Computed values

triclinic Pd3FeBi2O8 in P-1, at 300 K by r²SCAN+U -> Λ_median of heat-carrying phonons 33 nm, κ-weighted median phonon speed 2.2 km s⁻¹, τ_median of heat-conducting phonons 15 ps
monoclinic CmIrO4 in P2_1/c by r2SCAN meta-GGA -> plasma energy ħω_p 1.03 eV, Fermi velocity vF (rms) 1.35 ×10⁵ m/s, ρ·λ 67.3 ×10⁻¹⁶ Ω m², minimum plasma frequency 0.81 eV, largest principal plasma frequency 1.23 eV, ρ × λ (best axis) 52.1 ×10⁻¹⁶ Ω m²
monoclinic Ca5B3O9F in Cm by r2SCAN meta-GGA -> elastic shear modulus 36.6 GPa, modulus of elasticity in tension 97.3 GPa, transverse contraction ratio 0.33, density 2.91 g/cm3, bulk modulus (K) 95.8 GPa, A^U 0.98
monoclinic CrVGe2 in P2_1 by r2SCAN meta-GGA -> calculated band gap 0.00 eV
tetragonal Ni2Dy5Sb in I4/mcm by r2SCAN meta-GGA -> ρa(300 K) 210 μΩ·cm, c-axis resistivity at 300 K 170 μΩ·cm
tetragonal Sn2Au2Ba (112) in P4/nmm by the study of adsorption in HSE06 (starting from r²SCAN's structures) -> E_ads of COOH (HSE06) -0.96 eV, HSE06 adsorption energy difference (COOH minus HCOO) 0.87 eV, E_ads of HCOO (HSE06) -1.83 eV
TaRh2Au in Pmmn by r2SCAN meta-GGA -> average interband ε₂ between 800 and 2500 nm 42
tetragonal Hg3MgTe4 in I-42m by r²SCAN+rVV10 -> first-neighbor distance r(Mg–Te) 2.78 Å, first-neighbor distance r(Hg–Te) 2.83 Å
Sr2MgRuO6 in Fm-3m by r2SCAN meta-GGA -> Curie transition temperature 184 K, T_ord (mean field) 270 K, Curie–Weiss temperature 270 K, magnon band width 123 meV
orthorhombic PdPtRhSc in Pmmm by r2SCAN meta-GGA -> mean atomic volume 15.4 Å³ per atom
cubic SrK2As6 in Pa-3 by HSE06 hybrid DFT -> mean atomic volume 30.3 Å³ per atom
monoclinic HgCuKBr4 in P2_1/m by r²SCAN+rVV10 -> mean atoms-in-molecules (AIM) basin volume for K 23.3 Å3, mean atoms-in-molecules (AIM) basin volume for Cu 13.0 Å3, mean atoms-in-molecules (AIM) basin volume for Hg 22.6 Å3, mean atoms-in-molecules (AIM) basin volume for Br 34.9 Å3
orthorhombic MnTiB3 in Cmcm by r2SCAN meta-GGA -> K0 240 GPa
trigonal TaBa5Sb3O15 in P3m1 by DFT (PBEsol) -> CBM effective mass 0.41 m₀
monoclinic Ba2GeAs2 in P2_1/c, at 300 K by r²SCAN+rVV10 -> frequency below which phonons contribute 50% of κL in 100 nm grains 40 1/cm, frequency below which phonons contribute 90% of κL in 100 nm grains 86 1/cm
trigonal Rb6O2Se in P31m by r²SCAN+rVV10 -> maximum phonon frequency 315 1/cm, highest LO phonon frequency at Γ 308 1/cm, phonon band centre 116 1/cm, Debye temperature from the mean phonon frequency 222 K, largest phonon DOS gap 28 1/cm, zero-point vibrational energy (ZPVE) 21.5 meV atom⁻¹
K3MoF7 in Cm by r²SCAN+U -> maximum phonon frequency 551 1/cm, highest LO phonon frequency at Γ 551 1/cm
BaRh2P2 in C2/c by r2SCAN meta-GGA -> N(EF) 0.35 per eV per atom
monoclinic RuPtO4 in P2_1/c by r2SCAN meta-GGA -> second-order elastic constant C11 355 GPa, second-order elastic constant C12 233 GPa, second-order elastic constant C13 198 GPa, second-order elastic constant C22 315 GPa, second-order elastic constant C23 211 GPa, second-order elastic constant C33 472 GPa
Y3Ir3Sn in Cmcm by MACE-MPA-0 (machine-learned potential) -> formation energy -0.78 eV atom⁻¹
monoclinic HfRb4O4 in P2_1/c by Boltzmann equation in r²SCAN -> coherence fraction κC/(κP + κC) at 300 K from r2SCAN BTE calculations 40.52 %, ratio of maximum to minimum directional lattice thermal conductivity at 300 K from the Boltzmann transport equation with the r2SCAN functional 1.19, smallest principal value of the lattice thermal conductivity tensor at 300 K calculated with the r²SCAN functional 0.71 W/(m K), average relative linewidth ⟨Γ/ω⟩ at 300 K from the r2SCAN phonon Boltzmann equation 5.78 %, direction-averaged lattice contribution to the thermal conductivity at 300 K from Boltzmann transport theory at the r2SCAN level 0.76 W/(m K)
C in Fd-3m, Al on C's site next to S on C's site by HSE06 hybrid DFT (remark: shallow levels aren't counted) -> highest thermodynamically stable charge state 1 e, most negative stable charge state -1 e
tetragonal PaBaRbO4 in I4mm by r2SCAN meta-GGA -> energy above the convex hull 6 meV atom⁻¹, crystal binding energy relative to isolated atoms 6.16 eV atom⁻¹, density 6.42 g/cm3, formation energy with SOC -3.243 eV atom⁻¹
Ca5PtGa2 in I4/mcm by r2SCAN meta-GGA -> mean atoms-in-molecules (AIM) basin volume for Ca 17.0 Å3, mean atoms-in-molecules (AIM) basin volume for Pt 56.1 Å3, mean atoms-in-molecules (AIM) basin volume for Ga 38.4 Å3
monoclinic CuY2S4 in P2_1/m by r2SCAN meta-GGA -> interband contribution to ε2 at 3 eV 3.9, interband contribution to ε2 at 5 eV 9.0
monoclinic Ag2SiSe3 in P2_1/c, silver monovacancy (V_Ag), site 4e at 0.27 0.54 0.76, in the growth that favours it most by r²SCAN with HSE06 band edges -> energy of formation for net charge 0 with the electron chemical potential at the VBM 0.68 eV, energy of formation for net charge -1 with the electron chemical potential at the VBM 0.81 eV
rhombohedral CuRh2Sr in R3m by r2SCAN meta-GGA -> N(EF) 0.74 per eV per atom
cubic AlMo6Ge in Pm-3 by HISS -> frequency of the lowest Γ-point optical mode (negative values denote imaginary frequencies) 154.8 1/cm
monoclinic LaSe2H2Cl in P2_1/m by r2SCAN meta-GGA -> energy above the convex hull 12 meV atom⁻¹, crystal binding energy relative to isolated atoms 3.78 eV atom⁻¹, density 4.28 g/cm3
monoclinic AuYSe2 in Pc by r²SCAN shifted to the HSE06 gap -> calculated absorption threshold measured from the band-gap energy 0.52 eV, optical absorption edge at 10 μm⁻¹ (direct transitions only) 1.68 eV, α_direct at λ = 589 nm 29 per μm, ideal PCE at 0.5 μm absorber thickness (direct transitions only) 18.6 %
monoclinic SrNaI2Br in P2_1/m by r²SCAN+rVV10 -> electron effective mass along b 0.36 m₀, me* at 17° from the ab-plane normal 0.73 m₀, me* at 17° from a 1.2 m₀
tetragonal Al2CuZr2 in P4/mbm by DFT (PBEsol) -> calculated band gap 0.00 eV